DFT results

Mg3Pd12Pt (P4/mmm) was studied in r2SCAN meta-GGA, where its imaginary part of the interband dielectric function at 0.5 eV equals 102, its imaginary part of the interband dielectric function at 0.75 eV equals 72, its imaginary part of the interband dielectric function at 1 eV equals 49, its imaginary part of the interband dielectric function at 1.25 eV equals 34, its imaginary part of the interband dielectric function at 1.5 eV equals 26 and its imaginary part of the interband dielectric function at 2 eV equals 16.